We ran r²SCAN on Al2Sc5 [R-3m, #166] and found that its states at the Fermi level is 0.85 per eV per atom. We ran optPBE-vdW on CdMnSe2 [R-3m, #166] (keeping the MnHgSe2 lattice) and found that its density of states within about 0.2 eV of the Fermi level is 0.455 states/eV per atom, its mean Fermi velocity is 2.880 10⁵ m/s, its spin polarisation near the Fermi level is -30.65 % and its largest spin moment on one atom is 2.966 μB. We ran HSE06 on IrTlRb2O4 [I-4m2, #119] and found that its sizes of the largest moments within atomic spheres (Ir) is 0.70 μB and its sizes of the largest moments within atomic spheres (O) is 0.22 μB. When HfTa2SiC4 [R3m] is calculated with GGA-PBEsol, the volume is 11 Å³ per atom. We ran r2SCAN+rVV10 with HSE06 band edges on the Pb (100)/CsHgF3 (100) interface (remark: this method failed a lab check: a barrier's change between two metals on one substrate) and found that its electron barrier is 0.13 eV and its hole barrier is 2.20 eV. When BiB2Se6 [P-1, #2] is calculated with r2SCAN+rVV10, the formation energy is -0.2 eV per atom. We ran r²SCAN on InNi2Ho2 [Cmmm, #65] and found that its resistivity times mean free path along worst axis is 30.9 ×10⁻¹⁶ Ω m². When spinel Cr2LiO4 is calculated with r2SCAN+U, the site moments (Cr) is 2.18 μB and the site moments (O) is -0.06 μB. We ran r2SCAN+SOC on RuCr2Nb3 [P4/mmm, #123] and found that its spin magnetisation is 0.10 T. We ran r2SCAN+rVV10 on OsAg2TlCl8 [P-1, #2] and found that its magnetic moment is 0.0 μB per atom. When a nearest-neighbor In_Sn–Zn_Sn pair in tetragonal rutile SnO2 is calculated with HSE06, the transition level above valence band (-2/-3) is 1.93 eV and the transition level below conduction band (-2/-3) is 0.91 eV. We ran r2SCAN with HSE06 band edges on S vacancy in 15R-ZnS [R3m] (site 3a at 0 0 0.58, in the growth that favours it most) and found that its formation energy with Fermi level in mid gap is 2.04 eV.